HgHfS2 in P3m1 was studied in r2SCAN+rVV10 shifted to the HSE06 gap, where its refractive index perpendicular to the c axis at 589 nm equals 3.58 and its index of refraction for c-polarized light (589 nm) equals 2.85. SrCaTeSe in R3m was studied in HSE06, where its calculated E_g^dir equals 3.26 eV, its calculated electronic band gap E_g with SOC included equals 2.14 eV and its calculated smallest same-k valence-to-conduction gap with SOC equals 3.13 eV. CuTiGe in I4/mmm was studied in PBEsol, where its electrical resistivity at 300 K equals 13.0 uOhm cm. Li2WBr6 in R-3 was studied in r2SCAN+U+rVV10, where its ⟨V_Bader⟩(Li) equals 3.8 Å³, its ⟨V_Bader⟩(W) equals 14.4 Å³ and its ⟨V_Bader⟩(Br) equals 34.8 Å³. The (100) surface plane of L10 MgIn (Mg-terminated, with In beneath and, on the other side, In-terminated, with Mg beneath) was studied in r²SCAN, where its avg. surface energy γ_s equals 0.69 J/m^2 and its mean direction-averaged surface stress (tensile positive) equals 0.8 N/m. Within r2SCAN shifted to the HSE06 gap, CsNa2NpO5 in Immm is found to have a direct absorption edge (α = 1 μm⁻¹) of 3.39 eV, a calculated absorption onset relative to the band gap of 0.44 eV, a direct absorption edge (α = 10 μm⁻¹) of 4.11 eV, a direct-transition absorption coefficient α(589 nm) of 0.00 per μm and an ideal solar cell efficiency η (thickness L = 0.5 μm, direct absorption) of 1.1 %. Within r2SCAN+rVV10, Pt(100) grown on CaI2(0001), lattice match 2 is found to have a shortest nearest-neighbour distance across the interface of 2.66 Å and an interfacial dipole energy of 0.914 eV. Within PBEsol, Sr2Ag in I4/mcm is found to have a density of states within about 0.2 eV of the Fermi energy of 0.848 states/eV per atom, an unscreened plasma energy averaged over polarisation directions of 3.387 eV, an intraband plasma energy for polarisation parallel to the basal plane of 3.425 eV, an unscreened plasma frequency along c of 3.308 eV, a directionally averaged resistivity–mean free path product of 19.93 10⁻¹⁶ Ω m² and a product of resistivity and electron mean free path in the ab plane of 19.95 10⁻¹⁶ Ω m².